DFT results

* ordered Hf₀.₅Zr₀.₅AuGa (P-6m2): DFT (r2SCAN) mean imaginary dielectric constant ε₂ due to interband transitions at wavelengths of 800 to 2500 nm 18
* Mg3Cu2 (R-3): DFT (r2SCAN) ε″ (interband, 0.5 eV) 190, ε″ (interband, 0.75 eV) 89, ε″ (interband, 1 eV) 58, ε″ (interband, 1.25 eV) 36, ε″ (interband, 1.5 eV) 21, ε″ (interband, 2 eV) 8.6
* Na2Si2O5 (P21/c), at 600 K: DFT (r2SCAN) median speed of heat-carrying phonons along the highest-κ direction 2.5 km/s, τ_median of heat carriers along the axis of largest κ 1.5 ps
* cubic Cs₂AgBiBr₆, +1.5% biaxial strain in the (001) plane: hybrid DFT (HSE06) mass per unit volume 4.669 g cm⁻³, avg. NN distance r_NN 3.073 Å, shortest Ag–X distance (X in the first shell) 2.781 Å, longest Ag bond length in the first coordination shell 2.927 Å, strain component in the direction normal to (001) -1.289 %
* EuP₂O₄I (P4/mmm): DFT (r2SCAN) lowest ω_opt(Γ) (< 0 if imaginary) -508.6 1/cm
* Sc₄AuZn₃ (P4/mmm): r²SCAN+SOC DOS within ~0.4 eV of E_F 0.651 states/eV per atom
* BiAlTeCl4 (I-4): r²SCAN+rVV10 shifted to the HSE06 gap refractive index at 589 nm (E ⊥ c) 2.32, n (E ∥ c, λ = 589 nm) 2.35
* merwinite (Ca₃MgSi₂O₈), (001) surface, terminated by O (out of CaO₂), with CaO (out of CaO₂), Si, SiO₂, Ca, CaO₃, O, Mg, Mg, O, CaO₃, Ca, SiO₂, Si, CaO₂, CaO₂ and Si beneath: DFT (r2SCAN) O surface-atom displacement along the outward normal, referenced to the slab center -0.19 Å
* Sc₈NiGa₂ (C2/m): DFT (r2SCAN) unscreened plasma frequency 1.46 eV, r.m.s. Fermi speed 1.46 ×10⁵ m/s, figure of merit ρ_0λ 35.6 ×10⁻¹⁶ Ω m², smallest principal plasma frequency 1.02 eV, maximum plasma frequency 1.85 eV, ρ × λ (best axis) 23.4 ×10⁻¹⁶ Ω m²
* amorphous Ge2As3Se5: r²SCAN+rVV10 (remark: a learned potential made the glass; this method failed its lab check; its conductivities tend to be low) Allen-Feldman thermal conductivity at 300 K 0.152 W/(m·K), α(300 K) 0.113 mm²/s
* monoclinic ZnWO₄(010) on top of tetragonal CuGaSe₂(101): r²SCAN+rVV10 with HSE06 band edges valence-band edge of ZnWO₄ above that of CuGaSe₂ -2.50 eV, conduction-band edge of ZnWO₄ above that of CuGaSe₂ 0.488 eV
* Mo0.25W0.75Te2 on SnS: HSE06 with r²SCAN's spin-orbit shift calculated energy gap of SnS 2.13 eV, calculated energy gap of Mo₀.₂₅W₀.₇₅Te₂ 1.22 eV
* BaPbHgO₂Br₂ (Cm): r²SCAN+rVV10 single-crystal elastic constant C44 20.1 GPa, single-crystal elastic constant C55 13.1 GPa, single-crystal elastic constant C66 14.2 GPa, single-crystal elastic constant C15 0.3 GPa, single-crystal elastic constant C25 2.3 GPa, single-crystal elastic constant C35 -2.1 GPa
* Li₂TlInCl₆ (R-3): r²SCAN+rVV10 principal component of the electric field gradient at the lithium site 0.006 ×10²¹ V/m², Li quadrupolar asymmetry parameter η_Q 0.00, modulus of the lithium nuclear quadrupole coupling e²Qq/h 0.0059 MHz, highest nuclear quadrupole resonance frequency of lithium 0.0029 MHz, principal component of the electric field gradient at the thallium site -9.37 ×10²¹ V/m², Tl quadrupolar asymmetry parameter η_Q 0.00
* Sr₃CoN₃ (P6₃/m): DFT (r2SCAN) single-axis rms displacement u_rms (Sr, 0 K) 0.041 Å, single-axis rms displacement u_rms (Co, 0 K) 0.041 Å, single-axis rms displacement u_rms (N, 0 K) 0.061 Å
* In2S3 (C2/m), +3% biaxial strain in the (001) plane: r²SCAN+D3(BJ) direction-averaged optical dielectric constant 6.995, orientationally averaged refractive index in the long-wavelength limit 2.645; vs experiment: In2S3 (γ, P-3m1): refractive index 2.84 (300 K, Sb-doped); unstrained In2S3 (I41/amd): electronic permittivity 6.5
* CaCu2O4 (I41/a), at 600 K: DFT (r2SCAN) lattice thermal conductivity κ_L 7.8 W/(m·K), κ_L (isotopically pure) 7.8 W/(m·K), lattice thermal conductivity κ_L for 100 nm grains 5.7 W/(m·K), lattice contribution to the thermal diffusivity 2.2 mm²/s, constant-volume heat capacity 3.50 MJ/(m³ K), heat-capacity-weighted anharmonic phonon linewidth as a percentage of frequency 2.2
* CaGe(BO₃)₂ (R-3), Li replacing Ca (LiCa): r²SCAN with HSE06 band edges (remark: further charges may be stable) acceptor level (0/-1) above E_v 1.66 eV, acceptor level (0/-1) below E_c 5.04 eV
* Fe₂Cr₃O₁₂ (P2₁/c): r²SCAN+U ΔE_f -1.6 eV/atom
* Pd₅Ag₂CuAuSn₃ (Cm): DFT (PBEsol) v_t (polycrystal) 1.576 km/s, θ_D from the mean sound velocity 209.1 K
* (111)-oriented CdO surface (Pm-3n), 5.4 Å film: r²SCAN+rVV10 surface ionization energy 5.9 eV
* Hf2Pt2InSb (I-42d): DFT (r2SCAN) length of lattice vector a 6.334 Å, c-axis lattice parameter 12.71 Å, mass per unit volume 12.81 g cm⁻³, avg. NN distance r_NN 2.734 Å, avg. distance from In to its 10 NNs 2.997 Å
* Pd8Cu2In (C2/m), interstitial Be: DFT (r2SCAN) binding energy for single-Be insertion 0.26 eV, change in cell volume induced by one extra beryllium atom 11.0 Å³, ΔM_tot of the cell on adding one Be atom 0.00 Bohr magnetons
* LaIrIn2Bi (P4/mmm): r²SCAN+rVV10 D(E_F) 0.62 per eV per atom